Calculations on strontium hafnate (space group Cmcm) ((001) plane strained biaxially by -2%) with PBEsol yield a minimum optical phonon frequency ω_min at the Γ point (imaginary modes negative) of -76.82 cm^-1, a relative permittivity ε_r (electronic contribution, averaged over directions) of 4.496 and a directionally averaged long-wavelength refractive index of 2.120.
Calculations on CaIn2B2O7 (space group R32) (external pressure of 2 GPa) with r²SCAN yield a minimum optical phonon frequency ω_min at the Γ point (imaginary modes negative) of -99.37 cm^-1, a relative permittivity ε_r (electronic contribution, averaged over directions) of 2.721, a directionally averaged long-wavelength refractive index of 1.650 and a birefringence (n_e − n_o) of -0.020.
With r²SCAN, we obtain for GaAl4N5 (space group Immm) (external pressure of 9 GPa) a minimum optical phonon frequency ω_min at the Γ point (imaginary modes negative) of 174.3 cm^-1, a mean phonon thermal conductivity κ_ph at a temperature of 300 K of 41.55 W m-1 K-1 and an isotopically pure lattice thermal conductivity κ_pure at room temperature, averaged over x, y and z of 41.89 W m-1 K-1.
Calculations on LaCu4Sn2 (space group I4/mcm) with r²SCAN yield a minimum optical phonon frequency ω_min at the Γ point (imaginary modes negative) of 61.31 cm^-1.
With r²SCAN, we obtain for Zr2B (space group R3m) a minimum optical phonon frequency ω_min at the Γ point (imaginary modes negative) of 40.45 cm^-1.
Calculations on half-Heusler titanium nickel tin (space group F-43m) with PBEsol yield a minimum optical phonon frequency ω_min at the Γ point (imaginary modes negative) of 225.9 cm^-1 and a birefringence (n_e − n_o) of 0.000.
With PET-OMat-S+D3(BJ) (machine-learned potential), we obtain for InGaS2 (space group R3m) (+1% axial strain in the [0001] direction) a minimum optical phonon frequency ω_min at the Γ point (imaginary modes negative) of 22.37 cm^-1.
With r²SCAN, we obtain for LiSr2O6I (space group R-3) a minimum optical phonon frequency ω_min at the Γ point (imaginary modes negative) of 30.39 cm^-1, a relative permittivity ε_r (electronic contribution, averaged over directions) of 3.358, a directionally averaged long-wavelength refractive index of 1.833 and a birefringence (n_e − n_o) of -0.004.
With PBEsol, we obtain for RbY2InS4 (space group P-6m2) a minimum optical phonon frequency ω_min at the Γ point (imaginary modes negative) of 42.72 cm^-1, a relative permittivity ε_r (electronic contribution, averaged over directions) of 6.559, a directionally averaged long-wavelength refractive index of 2.561 and a birefringence (n_e − n_o) of -0.163.
Calculations on ZrCoNiSi2 (space group I-4m2) with HISS yield a minimum optical phonon frequency ω_min at the Γ point (imaginary modes negative) of 177.5 cm^-1.
Calculations on Fe7AlN2 (space group P4/mmm) with PET-OMat-S (machine-learned potential) yield a minimum optical phonon frequency ω_min at the Γ point (imaginary modes negative) of 98.69 cm^-1.
With PET-OMat-S (machine-learned potential), we obtain for Ta2NiAl3 (space group R-3m) a minimum optical phonon frequency ω_min at the Γ point (imaginary modes negative) of 109.6 cm^-1.
With PBEsol, we obtain for HfNiBi (space group F-43m) (+3% biaxial strain in the (110) plane) a minimum optical phonon frequency ω_min at the Γ point (imaginary modes negative) of 117.1 cm^-1.
With SevenNet-0+D3(BJ) (machine-learned potential), we obtain for Al2AsPSe8 (space group P1) (on the lattice of Sc2AsPSe8) a minimum optical phonon frequency ω_min at the Γ point (imaginary modes negative) of 32.00 cm^-1.
Calculations on HfPdGe2 (space group P4/mmm) with PBEsol yield a minimum optical phonon frequency ω_min at the Γ point (imaginary modes negative) of 65.34 cm^-1.
Calculations on Be4IrAl (space group F-43m) with r²SCAN yield a minimum optical phonon frequency ω_min at the Γ point (imaginary modes negative) of 258.7 cm^-1, a mean phonon thermal conductivity κ_ph at a temperature of 300 K of 29.74 W m-1 K-1 and an isotopically pure lattice thermal conductivity κ_pure at room temperature, averaged over x, y and z of 29.87 W m-1 K-1.